formula  space group  case  method  result
Co3Pt4Cu5  #156  +1.5% uniaxial strain along [11-20], other dimensions held  hybrid DFT (HSE06)  density of states N(E) averaged over approximately E_F ± 0.4 eV 0.342 states/eV per atom; spin polarisation of the electronic states near the Fermi level -6.85 %; maximum local spin moment 2.355 μ_B
Ag3SnSe4  #121  -  hybrid DFT (HSE06)  density of states N(E) averaged over approximately E_F ± 0.4 eV 0.504 states/eV per atom
TiOF2  C2221  at 600 K  r2SCAN+rVV10  cubic anharmonicity of the forces at classical thermal amplitudes as a percentage of the harmonic term 22; percent of heat-carrying phonon scattering due to four-phonon processes 16; coherence contribution to lattice thermal conductivity in percent 32
BaPd2Al2  #139  -  DFT (r2SCAN)  bulk modulus 50 GPa
Cu2Ag5Au4  P2/m  -  DFT (r2SCAN)  volume-normalized absorption cross section of a small nanosphere in water (400–700 nm) 30 μm²/μm³; volume-normalized absorption cross section of a small nanosphere in water (700–1350 nm) 2.4 μm²/μm³
Ag2ZnIn2S5  #8  -  DFT (r2SCAN)  m_e* (DOS) 0.15 m0; conduction-band effective DOS at room temperature 1.5e+18 per cm³; energy of the next conduction band above the lowest one 1.58 eV; hole eff. mass 0.78 m0; valence band DOS mass 1.9 m0; hole effective density of states (Nv) at room temperature 6.4e+19 per cm³
Ni5PtZn2  #65  -  DFT (r2SCAN)  unscreened Drude plasma energy 5.34 eV; unscreened plasma energy (minimum over polarisation directions) 5.12 eV; negative of the ratio of the real to the imaginary part of the permittivity at 633 nm 0.48; opaque-surface solar absorptance α_sol 32 %; T_vis of a 10 nm film 22 %; width of the hyperbolic region 0.00 eV
Ca2Pd2Al  Immm  -  DFT (r2SCAN)  absorptive part of the interband relative permittivity at 0.5 eV 100; absorptive part of the interband relative permittivity at 0.75 eV 47; absorptive part of the interband relative permittivity at 1 eV 26; absorptive part of the interband relative permittivity at 1.25 eV 16; absorptive part of the interband relative permittivity at 1.5 eV 10; absorptive part of the interband relative permittivity at 2 eV 8.5
U2PtC2  #139  -  DFT (r2SCAN)  absorptive part of the interband relative permittivity at 3 eV 17; absorptive part of the interband relative permittivity at 5 eV 7.7
indium gallium zinc oxide  #160  N atom occupying an O lattice site, site 3a at 0 0 0.1  r2SCAN with HSE06 band edges  number of unpaired electrons (q = +1) 0.00; number of unpaired electrons (q = 0) 1; number of unpaired electrons (q = -1) 0.00
Hf3Si2(110) with a Mg(10-11) overlayer  -  -  r2SCAN+rVV10  ideal work of separation 2.64 J/m^2; d_min (film–substrate) 2.92 Å; Φ(Mg) − Φ(Hf3Si2) -0.285 eV
(0 0 1)-oriented Ti5Ru6As surface  #71  12.9 Å film  MACE-MPA-0 (machine-learned potential)  surface energy 2.4 J/m^2
Gd3CuSiS7  P63  at 600 K  DFT (r2SCAN)  intragrain lattice thermal conductivity along a for a grain size of 100 nm 0.88 W/m-K; intragrain lattice thermal conductivity along b for a grain size of 100 nm 0.88 W/m-K; lattice thermal conductivity along the c axis within a single 100 nm grain 1.1 W/m-K
CuAu2NbTeSe3  Cm  temperature: 600, bands: hse06, carriers: electrons, doping: 19  perturbation theory (r2SCAN)  electronic relative permittivity ε_el provided to AMSET 8.0
Mn2Ti7N9  #225  -  DFT (r2SCAN)  theoretical VBM–CBM gap 0.0 eV
Na2B2S5  #62  -  DFT (r2SCAN)  bulk modulus 16 GPa